Calculated properties

| Crystal | Space group | Functional | Remark | Result |
|---|---|---|---|---|
| Co3Mn2Cr3O16 | No. 8 | r²SCAN+U | - | total spin moment 15.00 μB/formula unit |
| KLaTa2O7 | No. 38 | DFT-r2SCAN | - | magnetic moment per formula unit 0.00 μB |
| Mn6Ga2SnSi3 | No. 65 | vdW-DF-cx | another spin order may be lower | M_tot 9.96 μB per formula unit |
| CsAuAs4O6 | P6/mmm | vdW-DF3-opt2 | - | total magnetic moment 0.00 μB per formula unit |
| NaGaCr2O4 | No. 164 | r²SCAN+U | - | net magnetic moment 0.00 μB/formula unit |
| La2CuGe | No. 11 | DFT-r2SCAN | - | magnetic moment 0.00 μB per formula unit |
| Sc6MnGeN | F-43m | DFT-PBEsol | another spin order may be lower | total magnetic moment 3.07 μB per formula unit |
| Pt2ScO6 | P-31m | DFT-r2SCAN | - | net moment per formula unit 1.00 μB |
| PbP7 | No. 14 | DFT-r2SCAN | - | total spin moment 0.00 μB/formula unit |
| Ag2CuF4 | Cmce | PBEsol+U+D3(BJ) | other calculations of this phase find no net moment | magnetic moment per formula unit 1.00 μB |
| CaZn2P2 | No. 164 | DFT-HSE06 | - | net magnetic moment 0.00 μB per formula unit |
| BiHfOF5 | No. 11 | DFT-r2SCAN | - | total magnetic moment 0.00 μB/formula unit |
| Cu2CdSnO4 | No. 164 | DFT-PBEsol | another spin order may be lower | total spin moment per formula unit 0.58 μB |
| Sc3Nb7Al2 | No. 123 | DFT-r2SCAN | - | total magnetic moment 0.00 μB/formula unit |
| Pt2CdGa | No. 123 | DFT-r2SCAN | - | total spin moment per formula unit 0.00 μB |
| Ag2CoSnS4 | No. 82 | DFT (LDA) | - | magnetic moment per formula unit 0.00 μB |
| Cu2Cr3NbS8 | No. 166 | DFT-r2SCAN | another spin order may be lower | total magnetic moment per formula unit 8.94 μB |
| HgCdAsBr2 | No. 14 | r²SCAN+rVV10 | - | magnetic moment 0.00 μB per formula unit |
| KNaSO4 | No. 9 | DFT-HSE06 | - | total magnetic moment per formula unit 0.00 μB |
| Fe2PdCu | I4/mmm | DFT-r2SCAN | - | magnetic moment 6.39 μB per formula unit |
| Mg2IrO4 | Imma | DFT-r2SCAN | - | total spin moment 0.00 μB/formula unit |
| Mn5Al2B2C | No. 166 | DFT-PBE | another spin order may be lower | net magnetic moment 8.82 μB per formula unit |
| Co(ClO2)(ClO4)Cl | No. 11 | r²SCAN+U | - | magnetic moment per formula unit 0.00 μB |
| Al2Ge2O7 | No. 14 | DFT-r2SCAN | - | net moment per formula unit 0.00 μB |
| BaPuN2 | No. 166 | DFT-r2SCAN | the magnetic order is undecided | magnetic moment 4.0 μB per formula unit |
| Sc6Ni5Al7 | P-6 | DFT-PBE | - | net magnetic moment 0.00 μB per formula unit |
| Na7Pr16CuGeRu7O48 | No. 2 | DFT-HSE06 | 4f moments left out; the magnetic order is undecided | total magnetic moment 2.00 μB/formula unit |
| Y2Ru3Al | No. 166 | DFT-r2SCAN | - | magnetic moment per formula unit 2.02 μB |
| AuZnAl | No. 216 | DFT-r2SCAN | - | net magnetic moment 0.00 μB/formula unit |
| VNi5As | P4/mmm | HSE12 | another spin order may be lower | net magnetic moment 2.04 μB/formula unit |
| Ni2AgAu | No. 10 | MS-PBEl | another spin order may be lower | net magnetic moment 1.68 μB/formula unit |
| Zn2TeCl2 | I-4m2 | r²SCAN+rVV10 | - | total magnetic moment 0.00 μB/formula unit |